{"formula": "Y₂Se₃", "sg": "Fddd", "case": "Mg-on-Y substitution, site 16g at 0.12 0.12 0.04", "xc": "r2SCAN+rVV10 with HSE06 band edges", "remark": "further charges may be stable", "number of unpaired electrons (q = 0)": 1, "number of unpaired electrons (q = -1)": 0.00}
{"formula": "SbP₅O₁₄", "sg": "Pnma", "case": "interstitial Li atom", "xc": "r2SCAN with HSE06 band edges", "remark": "further charges may be stable", "number of unpaired electrons (q = +1)": 0.00, "number of unpaired electrons (q = 0)": 1}
{"formula": "BaPd(PO₄)₂", "sg": "C2/m", "case": "N-on-O substitution, site 8j at 0.01 0.26 0.31", "xc": "r2SCAN with HSE06 band edges", "number of unpaired electrons (q = +1)": 0.00, "number of unpaired electrons (q = 0)": 1, "number of unpaired electrons (q = -1)": 0.00}
{"formula": "ordered Mg₀.₂₅Cd₀.₅Zn₀.₂₅Se", "sg": "I-4", "case": "Li-on-Cd substitution, site 2c at 0 0.5 0.25", "xc": "r2SCAN+rVV10 with HSE06 band edges", "remark": "further charges may be stable", "number of unpaired electrons (q = 0)": 1, "number of unpaired electrons (q = -1)": 0.00}
{"formula": "BaYAgSe₃", "sg": "Cmcm", "case": "Y-site vacancy", "xc": "r2SCAN+rVV10 with HSE06 band edges", "number of unpaired electrons (q = +1)": 0.00, "number of unpaired electrons (q = -1)": 0.00, "number of unpaired electrons (q = -2)": 1, "number of unpaired electrons (q = -3)": 0.00}
{"formula": "Ba₃Al₃As₅", "sg": "R-3c", "case": "As-site vacancy, site 18e at 0.63 0 0.25", "xc": "r2SCAN+rVV10 with HSE06 band edges", "remark": "further charges may be stable", "number of unpaired electrons (q = +3)": 0.00, "number of unpaired electrons (q = +2)": 1, "number of unpaired electrons (q = +1)": 0.00, "number of unpaired electrons (q = 0)": 1, "number of unpaired electrons (q = -1)": 0.00}
{"formula": "AlTaO4", "sg": "I41md", "case": "N on O's site, site 8b at 0 0.19 0.76", "xc": "r2SCAN with HSE06 band edges", "remark": "further charges may be stable", "number of unpaired electrons (q = 0)": 1, "number of unpaired electrons (q = -1)": 0.00}
{"formula": "Ag₂CdO₄", "sg": "I4₁/a", "case": "Ag-site vacancy", "xc": "r2SCAN with HSE06 band edges", "number of unpaired electrons (q = +3)": 0.00, "number of unpaired electrons (q = +2)": 1, "number of unpaired electrons (q = +1)": 0.00, "number of unpaired electrons (q = 0)": 1, "number of unpaired electrons (q = -1)": 0.00}
{"formula": "ordered In₀.₅Ga₁.₅O₃", "sg": "P-1", "case": "Ga self-interstitial", "xc": "r2SCAN with HSE06 band edges", "remark": "further charges may be stable", "number of unpaired electrons (q = +3)": 0.00, "number of unpaired electrons (q = +2)": 1, "number of unpaired electrons (q = +1)": 0.00}
{"formula": "ilmenite-type MgGeO₃", "sg": "R-3", "case": "Al-on-Mg substitution", "xc": "r2SCAN with HSE06 band edges", "remark": "further charges may be stable", "number of unpaired electrons (q = +1)": 0.00, "number of unpaired electrons (q = 0)": 1}
{"formula": "KZn₂(BO₃)Cl₂", "sg": "R32", "case": "B-site vacancy", "xc": "r2SCAN with HSE06 band edges", "number of unpaired electrons (q = +2)": 1, "number of unpaired electrons (q = +1)": 0.00, "number of unpaired electrons (q = 0)": 1, "number of unpaired electrons (q = -1)": 0.00, "number of unpaired electrons (q = -2)": 1, "number of unpaired electrons (q = -3)": 0.00}
{"formula": "gamma-Sr₂GeSe₄", "case": "Se-on-Ge antisite defect", "xc": "r2SCAN+rVV10 with HSE06 band edges", "number of unpaired electrons (q = +2)": 0.00, "number of unpaired electrons (q = +1)": 1, "number of unpaired electrons (q = 0)": 0.00, "number of unpaired electrons (q = -1)": 1, "number of unpaired electrons (q = -2)": 0.00}
{"formula": "zircon-type HfSiO₄", "case": "interstitial F atom", "xc": "r2SCAN with HSE06 band edges", "remark": "further charges may be stable", "number of unpaired electrons (q = +1)": 0.00, "number of unpaired electrons (q = 0)": 1, "number of unpaired electrons (q = -1)": 0.00}
{"formula": "ordered In₀.₈₇₅Al₀.₁₂₅P", "sg": "F-43m", "case": "P-on-Al antisite defect", "xc": "r2SCAN+rVV10 with HSE06 band edges", "number of unpaired electrons (q = +2)": 0.00, "number of unpaired electrons (q = +1)": 1, "number of unpaired electrons (q = 0)": 0.00, "number of unpaired electrons (q = -1)": 1}
{"formula": "Cu₂SiSe₃", "sg": "Cc", "case": "Cu-on-Si antisite defect", "xc": "r2SCAN with HSE06 band edges", "remark": "further charges may be stable", "number of unpaired electrons (q = 0)": 1, "number of unpaired electrons (q = -1)": 2, "number of unpaired electrons (q = -2)": 1}
{"formula": "TlAlSiO4", "sg": "Pnma", "case": "interstitial O", "xc": "r2SCAN with HSE06 band edges", "number of unpaired electrons (q = +2)": 0.00, "number of unpaired electrons (q = +1)": 1, "number of unpaired electrons (q = 0)": 0.00, "number of unpaired electrons (q = -1)": 1, "number of unpaired electrons (q = -2)": 0.00}
{"formula": "Janus SnSeS", "sg": "P3m1", "case": "N on Se's site", "xc": "r2SCAN+rVV10 with HSE06 band edges", "number of unpaired electrons (q = +1)": 0.00, "number of unpaired electrons (q = 0)": 1, "number of unpaired electrons (q = -1)": 0.00}
{"formula": "ordered CuAlSe₀.₅S₁.₅", "sg": "C2", "case": "N-on-Se substitution", "xc": "r2SCAN with HSE06 band edges", "remark": "further charges may be stable", "number of unpaired electrons (q = 0)": 1, "number of unpaired electrons (q = -1)": 0.00}
{"formula": "ZnAu₂F₈", "sg": "P2₁/c", "case": "Au self-interstitial", "xc": "r2SCAN with HSE06 band edges", "number of unpaired electrons (q = +2)": 1, "number of unpaired electrons (q = +1)": 0.00, "number of unpaired electrons (q = 0)": 1, "number of unpaired electrons (q = -1)": 2}
{"formula": "Bi₂Al₄O₉", "sg": "Pbam", "case": "Cl-on-O substitution, site 2d at 0 0.5 0.5", "xc": "r2SCAN with HSE06 band edges", "remark": "further charges may be stable", "number of unpaired electrons (q = +1)": 0.00, "number of unpaired electrons (q = 0)": 1}
{"formula": "Cu₂ZnSnSeS₃", "sg": "P1", "case": "Sb-on-Sn substitution", "xc": "r2SCAN with HSE06 band edges", "number of unpaired electrons (q = +1)": 0.00, "number of unpaired electrons (q = 0)": 1, "number of unpaired electrons (q = -1)": 0.00}
{"formula": "Sr₂O(CN₂)", "sg": "R-3m", "case": "La-on-Sr substitution", "xc": "r2SCAN with HSE06 band edges", "remark": "further charges may be stable", "number of unpaired electrons (q = +1)": 0.00, "number of unpaired electrons (q = 0)": 1}
{"formula": "Ba2(BO3)Br", "sg": "P-3m1", "case": "Se on Br's site", "xc": "r2SCAN with HSE06 band edges", "remark": "further charges may be stable", "number of unpaired electrons (q = 0)": 1, "number of unpaired electrons (q = -1)": 0.00}
{"formula": "CaTe₂", "sg": "Pa-3", "case": "Br-on-Te substitution", "xc": "r2SCAN+rVV10 with HSE06 band edges", "number of unpaired electrons (q = +1)": 0.00, "number of unpaired electrons (q = 0)": 1, "number of unpaired electrons (q = -1)": 0.00}